{"compound": "SrC6Br", "space_group": "P-6m2", "method": "r2SCAN meta-GGA", "volume of the conventional unit cell (Z = 2) [Å³]": 245.6}
{"compound": "Co2PtSi6", "space_group": "P-3m1", "method": "MACE-MPA-0 (machine-learned potential)", "volume of the conventional unit cell (Z = 1) [Å³]": 126.5, "volume per atom [Å³]": 14.06}